Calculations on BaSrMgP2 [Cmc21] with r2SCAN (remark: signs depend on the cell's orientation) yield a second harmonic generation (SHG) coefficient d31 of -12.5 pm/V, a second harmonic generation (SHG) coefficient d32 of -7.36 pm/V and a second harmonic generation (SHG) coefficient d33 of 1.91 pm/V.
Calculations on the (11-20) face of rhombohedral ordered Hf0.5Ti0.5N [R-3m] (9.3 Å slab) with r2SCAN yield a calculated E_gap of 0.00 eV.
Calculations on monoclinic Au3Sb4 [P2/m] (without spin polarization) with r2SCAN+rVV10 yield a density ρ of 10.20 g/cm3, a cohesive energy of 3.12 eV per atom and a density of states at the Fermi level of 0.426 per eV per atom.
Calculations on the (001) surface of monoclinic FeNbO4 [P2/c] (ending in 2 O over FeNb) with r2SCAN+U yield a shift of the outer O atoms toward the vacuum, relative to the slab midplane of -0.06 Å.
With r2SCAN, we obtain for Y2Cu2O2SeS [P4mm] an ε(0) of 20.1.
With r2SCAN, we obtain for Zn replacing Mg (Zn_Mg) in tetragonal Mg2TaPd9 [P4/mmm] (1 out of 8) a density of states within about 0.4 eV of the Fermi energy of 0.651 states/eV per atom.
With r2SCAN with HSE06 band edges, we obtain for Co replacing Ti (Co_Ti) in monoclinic Sr5Ti2N6 [C2/c] (in the growth environment that most promotes this defect) (remark: further charges may be stable) a midgap formation energy of 1.05 eV.
With HSE06, we obtain for tetragonal CaHg2CdF8 [I-4m2] a calculated E_gap of 4.07 eV.
Calculations on trigonal NaCa6Mn7Te14 [P-3] with r2SCAN+DMFT at 600 K with a fixed double counting yield a magnetic-ion contribution to the states at the poorer edge of the DMFT gap (0 if there is no gap or a wide band sets it) of 0.00 % and a mean long-time local moment on manganese in dynamical mean-field theory of 4.50 Bohr magnetons.
With HSE06, we obtain for tetragonal BiOBr a highest Γ phonon frequency (with NAC) of 538 cm⁻¹.
With PBEsol+DMFT at 600 K with a fixed double counting, paramagnetic, we obtain for Heusler Fe2TiAl (double counting: fixed, bands: pbesol, kelvin: 600) a paramagnetic DMFT band gap of 0.0 eV, a m*/m_DFT from DMFT of 1.52, a DMFT electronic specific heat coefficient per formula unit of 20.5 mJ/(mol K²), a maximum persistent local magnetic moment along one axis in the paramagnetic state (DMFT) of 0.44 Bohr magnetons and a largest equal-time local moment ⟨m_z²⟩^(1/2) from dynamical mean-field theory (DMFT) of 1.73 Bohr magnetons.
Calculations on orthorhombic Na3Fe2S4 [Pnma] with HSE06 yield a calculated E_gap of 2.63 eV.
With r2SCAN+rVV10, we obtain for monoclinic Ba4BiI3 [P2/c] a partial DOS of Ba 5d states at EF per eV and Ba atom of 0.82, a partial DOS of Bi 6s states at EF per eV and Bi atom of 0.004, a partial DOS of Bi 6p states at EF per eV and Bi atom of 0.094 and a partial DOS of I 5p states at EF per eV and I atom of 0.040.
With r2SCAN, we obtain for orthorhombic Ca2Pt3In5 [Cmc2_1] a N(EF) with SOC of 0.46 per eV per atom.
With r2SCAN+rVV10, we obtain for La2AsS [P4/mmm] an unscreened free-carrier plasma energy ħω_p of 4.18 eV, a lowest plasmon energy of 1.45 eV, a photon-energy span of the clear window above the plasmon of 0.09 eV, a total solar absorptance of an opaque surface of 60 %, a VLT (10 nm film) of 63 % and a spectral extent of optical hyperbolicity of 0.00 eV.
Calculations on monoclinic NiVO4 [P2/c] (-2.25% uniaxial deformation along [010]) with PBEsol+DMFT yield a calculated E_gap of 0.00 eV.
With r2SCAN+rVV10 and r2SCAN, we obtain for ZrWMoO8 [P3m1] an electron polaron coupling constant α of 2.48, a stabilisation energy of the electron polaron of 190 meV, a polaron mass for electrons of 1.8 m0, a Fröhlich electron-phonon coupling parameter for holes of 5.38, a polaron binding energy Ep (holes) of 434 meV and an effective LO phonon energy ħω_LO of 74 meV.
Calculations on a Sn3Ti/amorphous Al2O3 gate stack with r2SCAN (remark: a learned potential made the glass; this method failed a lab check: effective work function on HfO₂) yield an effective work function of 4.15 eV.
Calculations on monoclinic C26H39Cl2N2O4Sc [C2] with r2SCAN+rVV10 yield an abs(CQ) for Sc of 14.7 MHz, a highest NQR transition frequency for Sc of 2.90 MHz, a zz component of the Cl electric-field-gradient tensor in its principal axis system of 3.72 ×10²¹ V/m², a ηQ(Cl) of 0.12, an abs(CQ) for Cl of 7.35 MHz and a highest NQR transition frequency for Cl of 3.68 MHz.
With r2SCAN, we obtain for Te replacing Ge (Te_Ge) in half-Heusler TiPtGe [F-43m] (12.5% Te-doped) an a-axis lattice constant of 5.997 Å, an average nearest-neighbor distance at the 4-coordinate dopant site of 2.673 Å and a lattice volume change on a per-atom basis of 2.409 %.
With r2SCAN+rVV10, we obtain for a Mo3B2 (201)/AgAlS2 (101) junction a minimum interfacial distance of 2.30 Å and an interface dipole potential step ΔV of -0.02 eV.
With r2SCAN, we obtain for TiV2Cr [Immm] a C11 of 159 GPa, a C12 of 42.4 GPa, a C13 of 73.1 GPa, a C22 of 175 GPa, a C23 of 99.9 GPa and a C33 of 209 GPa.
Calculations on SrCu(SO4)2 [P-1] with r2SCAN yield a K0 of 61 GPa.
With HSE03, we obtain for tetragonal MgLaRhGe2 [I-4m2] a density of states within about 0.2 eV of the Fermi energy of 0.327 states/eV per atom.